With DFT (r2SCAN), we obtain for a 2D slab of vanadium disulfide (VS2) an electron affinity of 5.8 eV.

Calculations on SrCaNH (F-43m) (gap: G0W0) with the Bethe-Salpeter equation (on r2SCAN's bands) yield a binding energy of the lowest singlet exciton by the Bethe-Salpeter equation of 0.493 eV, a separation of the first bright exciton from the lowest singlet of 133 meV, a separation of the lowest singlet from the first that isn't dark of 133 meV, a total oscillator strength of the first bright exciton of 0.16 per nm³, a best-polarised oscillator strength of the first bright exciton of 0.2 per nm³ and a height of the lowest singlet exciton above the lowest triplet of 25.5 meV.